First-principles data

Sr$_6$As$_3$P in Cm / DFT (PBEsol) / cell volume V (20 atoms): 623.7 Å³
In$_3$NAs$_2$ in P3m1 / DFT (PBEsol) / cell volume V (Z = 1): 141.5 Å³